[HSE] KBaI3 (space group Cmcm): calculated bandgap = 4.5 eV
[r2SCAN with HSE06 band edges] InGa3N4 (space group Cm), interstitial N, in equilibrium with the phases into which the crystal would decompose: defect formation energy of the +2 charge state for EF at the valence band edge = 1.66 eV, defect formation energy of the +1 charge state for EF at the valence band edge = 1.97 eV, defect formation energy of the 0 charge state for EF at the valence band edge = 3.71 eV, defect formation energy of the -1 charge state for EF at the valence band edge = 5.95 eV
[r²SCAN] Sr2PdSn6 (space group P-3m1): worst-axis resistivity scaling figure of merit ρ0 × λ = 28.1 ×10⁻¹⁶ Ω m²
[PET-MAD-S 1.6 (machine-learned potential)] AgSnGaF6 (space group P312) (remark: without LO-TO splitting): ω_max(Γ) = 517 cm^-1
[r²SCAN] BaAuZn2Al (space group I4mm): average volume of barium atoms by Bader partitioning = 25.9 Å³, average volume of gold atoms by Bader partitioning = 30.4 Å³, average volume of zinc atoms by Bader partitioning = 20.2 Å³, average volume of aluminum atoms by Bader partitioning = 16.3 Å³
[SCAN0] Ag2GeTe3 (space group Cmc21), (100) plane strained biaxially by -4.5%: calculated bandgap = 1.5 eV; vs observed: unstrained Ag2GeTe3 (phase not stated): band gap 0.25 eV (electrical)
[rev-vdW-DF2] Na7Co2O6 (space group C2/c): formation enthalpy = -1.4 eV per atom
[r²SCAN] Na (space group Im-3m): interband ε2 at 0.5 eV = 0.00, interband ε2 at 0.75 eV = 0.00, interband ε2 at 1 eV = 0.00, interband ε2 at 1.25 eV = 0.00, interband ε2 at 1.5 eV = 0.00, interband ε2 at 2 eV = 0.00
[r2SCAN+rVV10] CsCaIrCl6 (space group P312): effective hole mass parallel to the ab plane = 8.2 m_0, mh* along c = 20 m_0
[r²SCAN] Y2Co2Ni15 (space group R-3m): magnetic polarization J = 0.56 T, Fermi-level spin polarization = -71 %
[HSE] SrNa6F8 (space group R-3): calculated lowest direct bandgap = 7.701 eV
[r²SCAN] ordered Li2Ge1.5Si0.5O5 (space group P1): energy above the convex hull = 17 meV atom⁻¹, cohesive energy (E_coh) = 5.05 eV per atom, ρ = 3.23 g/cm³; vs observed: Li2Ge1.5Si0.5O5 (alloy, orthorhombic, Aem2): density 3.3 g/cm³ (single crystal, directly measured density)
[HSE06+D3(BJ)] VSn4Te10 (space group P-3m1), -2% uniaxial strain along [11-20]: calculated bandgap = 0.0 eV
[r2SCAN+U] Co(SO4)F (space group P-1): total magnetic moment per atom = 0.0 Bohr magnetons per atom
[r2SCAN + SOC] ScVIr2Sb2 (space group Pmn21): SOC-corrected r2SCAN band gap = 0.31 eV
[r2SCAN with HSE06 band edges] ZrIr2 contact on AlN (000-1) (remark: this method failed its lab check): Schottky barrier to the conduction band = 1.55 eV, Schottky barrier to the valence band = 4.05 eV